| Formula | Symmetry | Case | Method | Remark | Result |
|---|---|---|---|---|---|
| GaSrPO | P6₃mc, no. 186 | - | r2SCAN | - | hole mass (in the ab plane) 0.43 m_e; hole mass (along c) 3.1 m_e |
| alpha-Al₂O₃ | - | Si(Al) | HSE06 | - | metastable transition level above valence band (+1/0) 7.66 eV; metastable transition level below conduction band (+1/0) 0.45 eV; metastable transition level above valence band (0/-1) 6.43 eV; metastable transition level below conduction band (0/-1) 1.68 eV |
| NiSb₂/SiGe (110) interface | - | - | r2SCAN | - | interface energy 0.41 J/m² |
| Cu2Mg(PO4)2 | P1 | - | r2SCAN | - | distance to the next valence band of its spin 0.23 eV |
| ordered Hf₀.₅Zr₀.₅O₂ | Pc, no. 7 | Al(Zr)–Sr(Hf) pair, ordered alloy | HSE06 | the host may rearrange around Al_Zr–Sr_Hf(0) | binding energy (positive if they attract) (Al_Zr(0) + Sr_Hf(0) → Al_Zr–Sr_Hf(0)) 1.46 eV |
| Cu₂GeTe₃ | Imm2, no. 44 | (010)-plane biaxial strain: -2% | r2SCAN | - | volume 26 Å³ per atom |
| Ge₅NbOF₁₅ | P1, no. 1 | - | r²SCAN+rVV10 | - | formation energy -2.6 eV per atom |
| Na3H2F | I4/mmm | - | r2SCAN | - | mean electronic relative permittivity 2.443; long-wavelength refractive index (mean over directions) 1.563; birefringence (extraordinary less ordinary index) -0.025 |
| Nb₁₀Ge₆N | P3̄1m, no. 162 | - | r2SCAN | - | interband ε2 (0.5 eV) 87; interband ε2 (0.75 eV) 55; interband ε2 (1 eV) 45; interband ε2 (1.25 eV) 30; interband ε2 (1.5 eV) 28; interband ε2 (2 eV) 23 |
| Bi₂Ni₂LaMg | P3̄m1, no. 164 | - | HSE06 | without LO-TO splitting | highest zone-center phonon frequency 231 cm⁻¹ |
| Pt₂MnZr | Pmmm, no. 47 | +1% (001) biaxial strain, out-of-plane dimension fixed | PBEsol+DMFT | not the ground state | largest lasting moment of a d shell in the paramagnet 3.081 μB; largest instantaneous moment of a d shell 3.347 μB |
| ZnGa4Al4 | I4/mmm | - | r2SCAN | - | quadrupole coupling size (Ga) 6.07 MHz; highest NQR line (Ga) 3.10 MHz; field gradient Vzz (Al) -0.14 ×10²¹ V/m²; field gradient's asymmetry (Al) 0.39; quadrupole coupling size (Al) 0.508 MHz; highest NQR line (Al) 0.148 MHz |
| NdCsTe₂ | R3̄m, no. 166 | valence-band holes | r²SCAN with spin–orbit coupling | - | Seebeck coefficient at 900 K (doping 1e+18 per cm³) 581 μV/K; Seebeck coefficient at 900 K (doping 1e+19 per cm³) 388 μV/K; Seebeck coefficient at 900 K (doping 1e+20 per cm³) 206 μV/K; Seebeck coefficient at 900 K (doping 1e+21 per cm³) 86 μV/K |
| Al₂P₂Se₆ | R3, no. 146 | - | r²SCAN+rVV10 | - | formation energy -0.5 eV per atom |
| Ag₇CaF₁₂ | Immm, no. 71 | - | r2SCAN | - | net magnetic moment 0.0 μB per atom |
| BeCdSe₂ | Pna2₁, no. 33 | - | r²SCAN+rVV10 | - | density 5.28 g/cm³; energy above competing phases 20 meV/atom; cohesive energy 3.47 eV/atom |
| Ti2CoIr2CuGa2 | P-4m2 | - | r2SCAN | - | mean Bader charge (Ti) 1.49 e; mean Bader charge (Co) -0.15 e; mean Bader charge (Ir) -1.70 e; mean Bader charge (Cu) -0.17 e; mean Bader charge (Ga) 0.37 e |
| Ti₈Ge | I4/mmm, no. 139 | - | PBEsol | - | volume 16 Å³ per atom |
| Pm-3m TiRu(100) on Pm-3m BaSnO3(100), fit 2 | - | - | r²SCAN+rVV10 | this method failed a lab check: work of separation | work of separation 3.70 J/m² |
| K₂CdSbS₄H | P1̄, no. 2 | - | r²SCAN+rVV10 and r²SCAN | - | hole Frohlich coupling 4.09; hole polaron binding 118 meV; mean longitudinal polar phonon 27 meV |
| Ca3VN3 | Cmcm | V vacancy | r²SCAN with HSE06 band edges | - | unpaired electrons (charge +3) 0.00; unpaired electrons (charge +2) 1; unpaired electrons (charge 0) 1; unpaired electrons (charge -1) 0.00 |
| ScFeIr | Imma | - | r²SCAN with spin–orbit coupling | - | magnetic anisotropy constant 4.87 MJ/m³; magnetic anisotropy energy 1.4 meV per magnetic atom; magnetic anisotropy field 19 T; magnetic hardness parameter 3.94; bound on the energy product 79 kJ/m³; spin magnetisation 0.63 T |
| Hf3Zr2Ga3 | P63/mcm | - | r2SCAN | - | electrons per atom (filled shells, Ga 4p) 2.5; band centre from the Fermi level (filled shells, Ga 4p) -2.00 eV |
| Ga₂Ni₉Mo | P4/mmm, no. 123 | - | r2SCAN | - | shear modulus 98 GPa; Young's modulus 255 GPa |